PBEsol+DMFT run on Rh2AgGe [P4/mmm], P4/mmm order with 33% unlike pairs finished: linear specific heat coefficient γ = 5.184 mJ/(mol K²)